Calculated properties

r²SCAN with the coupling to phonons run on D022 NbAl₃ finished: electronic heat capacity coefficient γ_el (r2SCAN functional) = 1.70 mJ/(mol K²)
r²SCAN with the coupling to phonons run on monoclinic Sc₅TiN₆ in C2/m finished: electronic heat capacity coefficient γ_el (r2SCAN functional) = 5.06 mJ/(mol K²)